Calculated properties

Within r2SCAN+rVV10, Cs2PbBrF5 (Cm) is found to have a magnetic moment of 0.00 μB/formula unit.
Y2Mn3Te3O18 (P321, #150) was studied in r2SCAN+rVV10 (remark: the magnetic order is undecided), where its magnetic moment per formula unit equals 3.00 μB.
alpha-PbO2-type SnO2 (Pbcn, #60) was studied in HSE06, where its total magnetic moment per formula unit equals 0.00 μB.
Within PBEsol, intermetallic PdRu6Sn4 (P3m1, #156) (remark: another spin order may be lower) is found to have a total spin moment of 1.31 μB per formula unit.
Si3S7 (P-3m1) was studied in r2SCAN+rVV10, where its net magnetic moment equals 0.00 μB per formula unit.
KMnPO4·H2O (Pmn21) was studied in r2SCAN+U, where its net magnetic moment equals 0.00 μB per formula unit.
Within MS2, B2 YZn (Pm-3m) is found to have a magnetic moment per formula unit of 0.00 μB.
DyMnGe (Pnma) was studied in r2SCAN (remark: 4f moments left out), where its net magnetic moment equals 0.00 μB/formula unit.
Sc2BiFeO6 (scandium bismuth iron oxide) (Cm, #8) was studied in PBE+U (remark: another spin order may be lower), where its net moment per formula unit equals 5.0 μB.
Within r2SCAN+U+rVV10, MoO(HSO4)(SO4) (P21/c, #14) is found to have a magnetic moment of 0.00 μB per formula unit.
Within HSE06, intermetallic Fe2IrRh3Pt3 (Cm, #8) (remark: not the ground state) is found to have a total magnetic moment per formula unit of 9.95 μB.
Within B3LYP, CuV2S4 (copper vanadium sulfide) (Fd-3m, #227) is found to have a magnetic moment of 3.05 μB/formula unit.
Ba2CoPtN (barium cobalt platinum nitride) (P4/mmm, #123) was studied in r2SCAN, where its net magnetic moment equals 0.00 μB/formula unit.
Within r2SCAN, TiCu3Si3 (Amm2) is found to have a magnetic moment of 0.00 μB/formula unit.
Within r2SCAN+rVV10, CsZr12Ge12Sb8Te4 (Fmmm) is found to have a total spin moment of 0.00 μB per formula unit.
Within r2SCAN+U, Nb2MoO6 (niobium molybdenum oxide) (P2/c, #13) (remark: the magnetic order is undecided) is found to have a magnetic moment of 0.00 μB per formula unit.